{"compound": "Ag3NiNbO5", "space_group": "P-1", "method": "r²SCAN+U", "remark": "the magnetic order is undecided", "maximum magnetic moment on an individual atom [Bohr magnetons]": 1.68, "magnetization [T]": 0.09, "energy by which FM order is favored over the best competing order [meV per magnetic atom]": -2}
{"compound": "Mn₂VO₅", "space_group": "Pnma", "method": "r²SCAN+U", "maximum magnetic moment on an individual atom [Bohr magnetons]": 4.17, "magnetization [T]": 0.47, "energy by which FM order is favored over the best competing order [meV per magnetic atom]": -6}
{"compound": "TiTa₂Mn", "space_group": "F-43m", "method": "r2SCAN meta-GGA", "maximum magnetic moment on an individual atom [Bohr magnetons]": 3.18, "magnetization [T]": 0.00, "magnitude of the spin polarization at the Fermi level [%]": 0.00, "energy by which FM order is favored over the best competing order [meV per magnetic atom]": -145}
{"compound": "Cs3Mn3V4O16", "space_group": "P-1", "method": "r²SCAN+U", "remark": "the magnetic order is undecided", "maximum magnetic moment on an individual atom [Bohr magnetons]": 3.36, "magnetization [T]": 0.32, "energy by which FM order is favored over the best competing order [meV per magnetic atom]": 0.0}
{"compound": "güggenite (Cu₂MgO₃)", "measured": "ordered moment = 0.32 μB (for Cu)", "method": "r²SCAN+rVV10", "maximum magnetic moment on an individual atom [Bohr magnetons]": 0.57, "magnetization [T]": 0.00, "energy by which FM order is favored over the best competing order [meV per magnetic atom]": -117}
{"compound": "Sc2Zr3CoNi4Sn5", "space_group": "C2", "method": "r2SCAN meta-GGA", "remark": "the magnetic order is undecided", "maximum magnetic moment on an individual atom [Bohr magnetons]": 1.67, "magnetization [T]": 0.08, "magnitude of the spin polarization at the Fermi level [%]": 8, "energy by which FM order is favored over the best competing order [meV per magnetic atom]": -1}
{"compound": "Ba2V2Se5", "space_group": "P-1", "method": "r2SCAN meta-GGA", "remark": "the magnetic order is undecided", "maximum magnetic moment on an individual atom [Bohr magnetons]": 2.02, "magnetization [T]": 0.00, "magnitude of the spin polarization at the Fermi level [%]": 0.00, "energy by which FM order is favored over the best competing order [meV per magnetic atom]": -26}
{"compound": "Bi₃Ni₂TaO₉", "space_group": "P3c1", "method": "r²SCAN+U", "maximum magnetic moment on an individual atom [Bohr magnetons]": 1.69, "magnetization [T]": 0.00, "energy by which FM order is favored over the best competing order [meV per magnetic atom]": -33}
{"compound": "ScIrO₄", "space_group": "P2/c", "method": "r2SCAN meta-GGA", "maximum magnetic moment on an individual atom [Bohr magnetons]": 0.70, "magnetization [T]": 0.00, "magnitude of the spin polarization at the Fermi level [%]": 0.00, "energy by which FM order is favored over the best competing order [meV per magnetic atom]": -25}
{"compound": "Ca₂₄Ru₅ReO₃₆", "space_group": "P-3", "method": "r2SCAN meta-GGA", "maximum magnetic moment on an individual atom [Bohr magnetons]": 1.20, "magnetization [T]": 0.04, "energy by which FM order is favored over the best competing order [meV per magnetic atom]": -29}
{"compound": "Ba₂Fe₆O₁₁", "space_group": "C2", "method": "HSE06 hybrid DFT", "maximum magnetic moment on an individual atom [Bohr magnetons]": 3.68, "magnetization [T]": 0.00, "energy by which FM order is favored over the best competing order [meV per magnetic atom]": -270}
{"compound": "Nb₃Ag", "space_group": "Pm-3n", "method": "r2SCAN meta-GGA", "remark": "the magnetic order is undecided", "maximum magnetic moment on an individual atom [Bohr magnetons]": 0.14, "magnetization [T]": 0.12, "magnitude of the spin polarization at the Fermi level [%]": 11, "energy by which FM order is favored over the best competing order [meV per magnetic atom]": 3.2}
{"compound": "CeMnO3", "space_group": "Pnma", "method": "r²SCAN+U", "remark": "the magnetic order is undecided", "maximum magnetic moment on an individual atom [Bohr magnetons]": 3.57, "magnetization [T]": 0.95, "magnitude of the spin polarization at the Fermi level [%]": 100, "energy by which FM order is favored over the best competing order [meV per magnetic atom]": 1}
{"compound": "Bi₂CoFeO₆", "space_group": "R3", "method": "HSE06 hybrid DFT", "maximum magnetic moment on an individual atom [Bohr magnetons]": 3.93, "magnetization [T]": 0.00, "energy by which FM order is favored over the best competing order [meV per magnetic atom]": -10}
{"compound": "BiMnF₆", "space_group": "P2₁", "method": "r²SCAN+U+rVV10", "remark": "the magnetic order is undecided", "maximum magnetic moment on an individual atom [Bohr magnetons]": 3.26, "magnetization [T]": 0.45, "energy by which FM order is favored over the best competing order [meV per magnetic atom]": 0.0}
{"compound": "Cs5BaMg6Mn6Bi12", "space_group": "Pmmm", "method": "r2SCAN meta-GGA", "maximum magnetic moment on an individual atom [Bohr magnetons]": 4.35, "magnetization [T]": 0.28, "magnitude of the spin polarization at the Fermi level [%]": 100, "energy by which FM order is favored over the best competing order [meV per magnetic atom]": 12}
{"compound": "Cr₃WO₆", "space_group": "R3", "method": "r²SCAN+U", "maximum magnetic moment on an individual atom [Bohr magnetons]": 2.50, "magnetization [T]": 0.00, "energy by which FM order is favored over the best competing order [meV per magnetic atom]": -110}
{"compound": "Sc₃FeGe₃", "space_group": "C2/m", "method": "r2SCAN meta-GGA", "maximum magnetic moment on an individual atom [Bohr magnetons]": 2.27, "magnetization [T]": 0.00, "magnitude of the spin polarization at the Fermi level [%]": 0.00, "energy by which FM order is favored over the best competing order [meV per magnetic atom]": -44}
{"compound": "PaAu2Sn", "space_group": "I4/mmm", "method": "r2SCAN meta-GGA", "maximum magnetic moment on an individual atom [Bohr magnetons]": 0.86, "magnetization [T]": 0.00, "magnitude of the spin polarization at the Fermi level [%]": 0.00, "energy by which FM order is favored over the best competing order [meV per magnetic atom]": -24}
{"compound": "Rb2CrSe2", "space_group": "Immm", "method": "HSE06 hybrid DFT", "maximum magnetic moment on an individual atom [Bohr magnetons]": 3.57, "magnetization [T]": 0.00, "energy by which FM order is favored over the best competing order [meV per magnetic atom]": -1}
{"compound": "NbV₂O₆", "space_group": "Pmn2₁", "method": "r2SCAN meta-GGA", "maximum magnetic moment on an individual atom [Bohr magnetons]": 1.14, "magnetization [T]": 0.37, "magnitude of the spin polarization at the Fermi level [%]": 100, "energy by which FM order is favored over the best competing order [meV per magnetic atom]": 18}
{"compound": "TbCo₂As₂", "space_group": "I4/mmm", "method": "r2SCAN meta-GGA", "remark": "4f moments left out; the magnetic order is undecided", "maximum magnetic moment on an individual atom [Bohr magnetons]": 0.93, "magnetization [T]": 0.26, "magnitude of the spin polarization at the Fermi level [%]": 0.00, "energy by which FM order is favored over the best competing order [meV per magnetic atom]": 3}
{"compound": "Ti₃Ni₂Ga", "space_group": "Fd-3m", "method": "r2SCAN meta-GGA", "maximum magnetic moment on an individual atom [Bohr magnetons]": 0.31, "magnetization [T]": 0.21, "magnitude of the spin polarization at the Fermi level [%]": 66, "energy by which FM order is favored over the best competing order [meV per magnetic atom]": 8}
{"compound": "GdScB4", "space_group": "P6/mmm", "method": "r2SCAN meta-GGA", "maximum magnetic moment on an individual atom [Bohr magnetons]": 7.10, "magnetization [T]": 1.28, "magnitude of the spin polarization at the Fermi level [%]": 12, "energy by which FM order is favored over the best competing order [meV per magnetic atom]": 5.2}